Calculated properties

compound  space group  case  functional  remark  result
La2MgRuO6  R-3  -  r2SCAN  -  shear modulus 73.9 GPa; Young's modulus 193 GPa; Poisson ratio 0.31; density 6.77 g/cm³; hydrostatic bulk modulus 166 GPa; universal anisotropy index 0.06
intermetallic Ba₂AgGa  P2₁/m  -  r2SCAN  -  width of hyperbolic range 0.00 eV; mean interband ε2 from 800 to 2500 nm 30
potassium iron technetium oxide (KFeTc₂O₈)  C2/m  -  HSE06  -  computed gap of one spin 3.82 eV
MgTi4S8  R-3m  -  HSE06  -  sizes of the largest moments within atomic spheres (Ti) 0.75 μB
zinc beryllium sulfide (ZnBeS₂)  I4̄2d  temp. 300 K  r2SCAN  -  lattice thermal conductivity 21 W/(m K); isotopically pure lattice thermal conductivity 22 W/(m K); lattice thermal conductivity in 100 nm grains 6.8 W/(m K); lattice thermal diffusivity 11 mm²/s; isochoric heat capacity 2.02 MJ/(m³ K); heat capacity weighted anharmonic linewidth percent of frequency 0.62
strontium gold phosphide (SrAuP)  P6₃/mmc  -  r2SCAN  -  volume 23.2 Å³/atom
cesium mercury chromium bromide (Cs₂Hg₂CrBr₄)  I4/mmm  -  r²SCAN+rVV10  -  mean Bader charge (Cs) 0.84 e; mean Bader charge (Hg) -0.04 e; mean Bader charge (Cr) 1.21 e; mean Bader charge (Br) -0.70 e
intermetallic Cu₂Al₅  C2/c  -  r2SCAN  -  resistivity times mean free path along worst axis 21.3 ×10⁻¹⁶ Ω m²
intermetallic PdCu₄Ag  F4̄3m  -  MACE-MPA-0 (machine-learned potential)  without LO-TO splitting  top optical phonon 322 cm-1
intermetallic Mg₃PtCu₂  P3̄m1  -  r2SCAN  -  unscreened plasma energy of free electrons 7.24 eV; least unscreened plasma energy over polarisations 7.14 eV; lowest plasmon 14.43 eV; plasmonic quality −ε1/ε2 at 633 nm 1.3; sunlight absorbed by an opaque piece 20 %; daylight through a 10 nm film 30 %
yttrium scandium indium nitride (YSc₂InN₄)  Pmmm  -  PET-OMat-S (machine-learned potential)  -  lowest optical phonon at the zone centre (negative if imaginary) 109.9 cm⁻¹
YGaTe2  R-3m  -  r²SCAN+rVV10  -  bulk over shear modulus 1.35; longitudinal sound speed 3.54 km/s; transverse sound speed 2.16 km/s; mean sound speed 2.38 km/s; Debye temperature 227 K; minimum lattice thermal conductivity 0.45 W/(m K)
AgAlSiO₄  I4̄  -  r2SCAN  -  energy of formation -2.55 eV/atom
3C-silicon carbide  -  Hᵢ–Hᵢ complex  HSE06  -  net spin moment (charge +2) 0 μB; net spin moment (charge 0) 0 μB
R3̄c FeBO₃(0001)/Pnma Sr₂Si(010) stack  -  -  r²SCAN+rVV10 with HSE06 band edges  -  valence offset (film less substrate) -2.39 eV; conduction offset (film less substrate) 0.550 eV
BaNiS₂O₈  R3̄  cell parameters taken from BaNiSe₂O₈  MS0  -  net moment 0.17 μB/atom
BaPdLiIn  R3m  -  PET-MAD-S 1.6 (machine-learned potential)  -  bulk modulus 36 GPa
LiH5C3O4  P21/c  -  r²SCAN+rVV10  -  exfoliation energy 27.18 meV/Å²
Pb2TeBr2  P-3m1  -  r²SCAN+rVV10 shifted to the HSE06 gap  -  computed onset above band gap 0.35 eV; onset of direct absorption at 10 per μm 2.84 eV; direct absorption at 589 nm 0.00 per μm; efficiency of an ideal solar cell 0.5 μm thick by direct absorption 11.4 %
copper platinum silicide (Cu₂PtSi)  Immm  -  r2SCAN  -  unscreened plasma energy of free electrons 6.89 eV; least unscreened plasma energy over polarisations 4.91 eV; lowest plasmon 18.54 eV; plasmonic quality −ε1/ε2 at 633 nm 0.22; sunlight absorbed by an opaque piece 35 %; daylight through a 10 nm film 25 %
Fm3̄m Ir(111)/Pnma Sr₃SiO(100) interface  -  -  r²SCAN+rVV10  this method failed a lab check: work of separation  work of separation 2.28 J/m²
C16H18O3  P21  -  r²SCAN+rVV10  -  hole mass (at 7° from c) 3.3 m_e; hole mass (along b) 7.7 m_e; hole mass (at 7° from the normal to the bc plane) 28 m_e
BiCuO3  Pnma  (100) surface, ending in Bi over 2 O  r2SCAN  -  empty surface states below conduction bottom 0.17 eV; tensile surface stress averaged over directions 0.1 N/m
Ba3Sb2O  Pbam  C on O's site, in the growth that favours it most  r²SCAN+rVV10 with HSE06 band edges  further charges may be stable  formation energy with Fermi level in mid gap 4.47 eV